Computed values

Task: estimate the r2SCAN result for Cs2MnInF6 (space group P42/mmc).
Answer: maximum altermagnetic splitting ΔE_max 0.48 eV, average altermagnetic spin splitting 0.067 eV and altermagnetic (AM) stabilisation energy ΔE = min(E_non-AM) − min(E_AM) 3.3 meV per magnetic atom